| Crystal | Symmetry | Case | Theory | Remark | Result |
|---|---|---|---|---|---|
| Ba6Sr2Ir | Immm, no. 71 | - | DFT-r2SCAN | - | cell volume per atom 57.8 Å³/atom |
| Ni2PtF6 | P42/mnm, no. 136 | - | r2SCAN+U | - | crystal density 6.37 g/cm³; E_hull (compound itself excluded from the hull) 174 meV/atom |
| CoSn3 | Cmmm, no. 65 | - | DFT-r2SCAN | - | net magnetic moment μ 0.35 μB per atom |
| MoO3 | P2/c | - | r2SCAN+U | - | net magnetic moment μ 0.00 μB per atom |
| CO2 | Pbcn, no. 60 | - | r2SCAN+D3(BJ) | - | electron effective mass m* 0.71 m_0 |
| CdPd2Cu | Fm-3m, no. 225 | on the lattice of ZnPd2Cu | DFT-r2SCAN | without LO-TO splitting | highest-frequency Γ mode without LO–TO splitting 243 cm⁻¹ |
| Fe3PtNi2 (100) surface | Pmma, no. 51 | 7.3 Å film | DFT-r2SCAN | - | net magnetic moment μ 1.82 μB per atom |
| rock-salt CsF | Fm-3m, no. 225 | +2.25% biaxial strain in the (001) plane | DFT-PBEsol | - | lowest zone-centre optic mode frequency (negative when imaginary) 87.56 cm⁻¹ |